Within LDA, Sm2S3 in Pnma is found to have a cell volume V of 420.3 Å³, a number of formula units Z of 4 and a volume per atom of 21.02 Å³.
CsCl-type GaCo was studied in PET-OMat-S (machine-learned potential), where its cell volume V equals 23.96 Å³, its number of formula units Z equals 1 and its volume per atom equals 11.98 Å³.